K6MgBi3 (P63/mmc) was studied in DFT (PBEsol), where its volume of the conventional unit cell equals 799.2 Å³, its number of formula units Z equals 2 and its volume per atom equals 39.96 Å³. Within r²SCAN+U, LuCu2O4 (I41/a, #88) is found to have a volume of the unit cell (Z = 4) of 295.1 Å³. Within SevenNet-0 (machine-learned potential), Au8Mn3Cu (C2/m, #12) is found to have a unit-cell volume (24 atoms) of 398.8 Å³. Within r2SCAN meta-GGA, HfCuGa5 (P4/mmm, #123) is found to have a volume of the conventional unit cell (7 atoms) of 116.1 Å³. Within r2SCAN meta-GGA, Hf2CP (P63/mmc, #194) is found to have a unit cell volume (Z = 2) of 121.4 Å³. Co3Al2 (R-3m, #166) was studied in r²SCAN+rVV10, where its unit cell volume (hexagonal axes) equals 382.1 Å³ and its number of formula units Z equals 6. Within MACE-MPA-0 (machine-learned potential), Fe6Co (I4/mmm, #139) is found to have a unit cell volume of 165.3 Å³, a number of atoms in the cell of 14 and a volume per atom of 11.81 Å³. NaLi2Se9 (Imm2, #44) was studied in HSE06 hybrid DFT, where its volume of the conventional unit cell equals 586.0 Å³ and its number of formula units Z equals 2. Ag4TeSe2 (P1) was studied in r2SCAN meta-GGA, where its conventional cell volume equals 328.2 Å³ and its number of formula units Z equals 2. ZrTaSi2Te2 (Imma, #74) was studied in r²SCAN+rVV10, where its cell volume equals 522.3 Å³ and its number of atoms in the cell equals 24. K4MgCr2F11 (C2/c, #15) was studied in HSE06 hybrid DFT, where its volume of the unit cell equals 1095 Å³, its number of atoms in the cell equals 72 and its volume per atom equals 15.21 Å³. Within r²SCAN+U, K2MnO3 (Cmcm) is found to have a unit cell volume of 401.3 Å³ and a number of atoms in the cell of 24. sanbornite (barium disilicate) was studied in DFT-LDA, where its unit-cell volume equals 459.8 Å³, its number of formula units Z equals 4 and its volume per atom equals 14.37 Å³. Within SevenNet-l3i5 (machine-learned potential), HfZr2Ag (P4/mmm, #123) is found to have a unit cell volume of 86.66 Å³ and a number of atoms in the cell of 4. Within r2SCAN meta-GGA, Hf2SbAs (Amm2, #38) is found to have a cell volume of 508.6 Å³ and a number of atoms in the cell of 24. Within RPBE, gold (Fm-3m, #225) is found to have a cell volume of 73.81 Å³ and a number of atoms in the cell of 4. La8Pd2Se2S3O (C2/m) was studied in SevenNet-0 (machine-learned potential), where its unit cell volume (Z = 2) equals 835.0 Å³. W3Mn2 (P4/mmm) was studied in r2SCAN meta-GGA, where its cell volume V (Z = 2) equals 143.6 Å³. Within r2SCAN meta-GGA, Mn2Fe3Ge3 (R-3m, #166) (remark: doubtful) is found to have a cell volume V (hexagonal axes) of 305.4 Å³ and a number of atoms in the cell of 24. InGa3Al2N6 (Cm, #8) was studied in DFT (PBEsol), where its cell volume V (Z = 2) equals 280.1 Å³ and its volume per atom equals 11.67 Å³. Within MACE-MPA-0 (machine-learned potential), Cd2SSe (R3m, #160) is found to have a volume of the conventional unit cell (hexagonal axes) of 338.5 Å³, a number of formula units Z of 3 and a volume per atom of 28.21 Å³. Within r²SCAN+rVV10, WSe3Br6 (P-1, #2) is found to have a volume of the conventional unit cell of 597.0 Å³, a number of atoms in the cell of 20 and a volume per atom of 29.85 Å³. SnGe3Pb6 (Imm2, #44) was studied in PET-MAD-S 1.6 (machine-learned potential), where its conventional cell volume equals 699.6 Å³ and its number of formula units Z equals 2. Cd3Be2Se5 (Imm2) was studied in PET-OMat-S (machine-learned potential), where its cell volume (20 atoms) equals 483.1 Å³. TiTa2Si2 (P4/mbm, #127) was studied in r2SCAN meta-GGA, where its cell volume V equals 153.4 Å³ and its number of formula units Z equals 2. Mo2GeSi3 (Amm2, #38) was studied in PET-OMAD-S (machine-learned potential), where its volume of the unit cell equals 163.8 Å³, its number of formula units Z equals 2 and its volume per atom equals 13.65 Å³. Within SevenNet-0 (machine-learned potential), Rb2NaTa3Se9 (P-3m1, #164) is found to have a volume of the unit cell of 408.2 Å³ and a number of atoms in the cell of 15. Within r2SCAN meta-GGA, K3Mn2P2F (P4/nmm, #129) is found to have a unit cell volume of 359.5 Å³, a number of atoms in the cell of 16 and a volume per atom of 22.47 Å³. PrBi2O4Br (P4/mmm) was studied in r²SCAN+rVV10, where its unit cell volume equals 144.3 Å³ and its number of atoms in the cell equals 8. BaMg2As2 (Pnma, #62) was studied in r²SCAN+rVV10, where its volume of the conventional unit cell equals 519.2 Å³ and its number of formula units Z equals 4. Within r2SCAN meta-GGA, La2MgNi2 (Immm) is found to have a volume of the conventional unit cell of 223.3 Å³ and a number of atoms in the cell of 10. TaW4Mo5 (P4/mmm) was studied in EAM (force field), where its unit-cell volume equals 160.4 Å³ and its number of atoms in the cell equals 10.